Calculations on NaZnGaBr₄ in P2₁/m with r²SCAN+rVV10 yield a theoretical minimum direct band gap of 3.70 eV.